Simulation summary

r2SCAN+rVV10 run on TiSn6F16 (C2/c) finished: average vibrational frequency of the titanium atoms = 357 cm-1, average vibrational frequency of the tin atoms = 116 cm-1, average vibrational frequency of the fluorine atoms = 251 cm-1
r2SCAN meta-GGA run on CuMn₂Pt₉ (P4/mmm) finished: Mn 3d projected DOS at the Fermi level (states/eV per Mn atom) = 0.25, Pt 5d projected DOS at the Fermi level (states/eV per Pt atom) = 0.83, Cu 3d projected DOS at the Fermi level (states/eV per Cu atom) = 0.35